We ran r2SCAN+rVV10 on Sn3ZnSb2 (#51) and found that its unit-cell volume (12 atoms) is 388.2 Å³ and its volume per atom is 32.35 Å³.
We ran PET-OMAD-S (machine-learned potential) on Ru2SrS6 (#162) and found that its unit-cell volume is 167.1 Å³ and its number of formula units Z is 1.
When KSi3As3 (Pbam) is calculated with DFT-r2SCAN, the unit cell volume is 715.7 Å³ and the number of atoms in the cell is 28.
We ran r2SCAN+U on SnTiTl4O6 (#14) and found that its unit-cell volume is 817.4 Å³ and its number of formula units Z is 4.
We ran DFT-r2SCAN on SnSi11 (#21) and found that its unit cell volume (Z = 2) is 391.3 Å³.
We ran DFT-PBEsol on NbTaAs4 (#10) and found that its cell volume V is 212.4 Å³ and its number of formula units Z is 2.
We ran r2SCAN+rVV10 on Tl2BaThSe4 (P2/m) and found that its unit-cell volume is 263.9 Å³ and its number of formula units Z is 1.
When PdMgBa2H6 (#225) is calculated with DFT-HSE06, the conventional cell volume (40 atoms) is 538.0 Å³ and the volume per atom is 13.45 Å³.
When MoFeSi2 (#4) is calculated with MACE-MPA-0 (machine-learned potential), the volume of the conventional unit cell is 104.0 Å³, the number of formula units Z is 2 and the volume per atom is 13.00 Å³.
We ran r2SCAN+D3(BJ) on TiHf3Te8 (#166) and found that its volume of the unit cell (hexagonal axes) is 1110 Å³ and its number of atoms in the cell is 36.
We ran PBE+D3(BJ) on AlB3N4 (#25) and found that its volume of the conventional unit cell is 82.73 Å³, its number of atoms in the cell is 8 and its volume per atom is 10.34 Å³.
We ran r2SCAN+rVV10 on Rh7Ru5 (#65) and found that its conventional cell volume (Z = 2) is 324.2 Å³.